First-principles data

compound	space group	system	functional	result
hexagonal CaYPt4In2	P-6m2	-	r2SCAN	bandwidth of hyperbolic dispersion 0.00 eV; mean ε2 over 800–2500 nm (interband only, no Drude term) 41
monoclinic EuYSi2O7	C2	-	r2SCAN	fully spin-polarised energy range at the top of the valence band 0.38 eV; spin splitting between the conduction band edges 3.85 eV
KTP-type KSnO(AsO4)	-	-	r2SCAN	mean Bader atomic volume of potassium 20.6 Å³; mean Bader atomic volume of tin 9.9 Å³; mean Bader atomic volume of arsenic 7.7 Å³; mean Bader atomic volume of oxygen 16.4 Å³
V4Ga2CN	P-3m1	-	r2SCAN	reflectance at 450 nm 49 %; reflectance at 550 nm 53 %; reflectance at 633 nm 49 %; reflectance at 650 nm 49 %
YIrZn4	F-43m	-	r2SCAN	B/G 1.97; vl 4.76 km/s; shear wave velocity 2.62 km/s; Debye velocity 2.92 km/s; Debye temperature 350 K; glass limit of κ_lat 0.90 W/(m K)
tetragonal Pt7InAs2	I4/mmm	-	r2SCAN	nearest-neighbour Pt–As distance 2.52 Å; nearest-neighbour Pt–In distance 2.81 Å
trigonal CeHf2O6	P-31m	temperature: 300	Boltzmann equation in PET-OMat, on a structure that the potential relaxed and DFT didn't	coherence (tunnelling) conductivity normalised to total κL at 300 K (BTE, MLIP force constants) 4.78 %; 4-phonon scattering normalised by total scattering for heat-transporting modes at 300 K (phonon Boltzmann equation, MLFF) 3.7 %; MFP below which phonons contribute 50% of κ_lat at 300 K (ML potential, BTE) 29.6 nm; MLIP lattice thermal conductivity in the a direction at 300 K from the phonon BTE 7.49 W/(m K); lattice contribution to the thermal conductivity along b at 300 K (Boltzmann transport, ML interatomic potential) 7.49 W/(m K); lattice thermal conductivity along the c axis at 300 K (BTE, MLIP) 6.21 W/(m K)
tetragonal Li2Zn2Al2AsP3	P-4m2	temperature: 300	Boltzmann equation in PET-MAD, on a structure that the potential relaxed and DFT didn't	coherence (tunnelling) conductivity normalised to total κL at 300 K (BTE, MLIP force constants) 1.86 %; 4-phonon scattering normalised by total scattering for heat-transporting modes at 300 K (phonon Boltzmann equation, MLFF) 6.6 %; MFP below which phonons contribute 50% of κ_lat at 300 K (ML potential, BTE) 72.2 nm; MLIP lattice thermal conductivity in the a direction at 300 K from the phonon BTE 10.99 W/(m K); lattice contribution to the thermal conductivity along b at 300 K (Boltzmann transport, ML interatomic potential) 10.99 W/(m K); lattice thermal conductivity along the c axis at 300 K (BTE, MLIP) 6.08 W/(m K)